Calculated properties

HSE predicts that holes in NdZnPO (R-3m) has a Seebeck coefficient at 600 K (doping 1e+18 per cm³) of 596 μV/K, a Seebeck coefficient at 600 K (doping 1e+19 per cm³) of 398 μV/K, a Seebeck coefficient at 600 K (doping 1e+20 per cm³) of 204 μV/K and a Seebeck coefficient at 600 K (doping 1e+21 per cm³) of 43 μV/K.

r²SCAN predicts that CsBeUN<sub>3</sub> (P2<sub>1</sub>/m) has a volume of 17.4 Å³ per atom.